| Formula | Space group | Theory | Result |
|---|---|---|---|
| Sn2Pb6Se6TeS | Imm2 | PBEsol | cell volume V (32 atoms) 900.1 Å³ |
| Ga2 Po4 Zn1 | C2, No. 5 | PET-MAD-S 1.6 (machine-learned potential) | cell volume V (14 atoms) 462.7 Å³ |